DFT results

[r²SCAN] tetragonal Rb2HgF4 (I4/mmm, tetragonal): volume of the unit cell = 288.7 Å³, number of formula units Z = 2
[TM] orthorhombic Au2Si (Cmc21, orthorhombic): unit-cell volume (12 atoms) = 213.2 Å³